{"compound": "copper(I) iodide", "space_group": "P-3m1", "method": "r2SCAN", "cell volume (4 atoms) [Å³]": 110.7, "volume per atom [Å³]": 27.68}